Simulation summary

ordered In0.375Ga0.125Al0.5Sb0.375As0.625 (Pm) was studied in MACE-MPA-0 (machine-learned potential), where its bulk modulus equals 54 GPa.